First-principles data

* Cu1 Mn2 (I4/mmm): r²SCAN total spin moment 0.00 μB per formula unit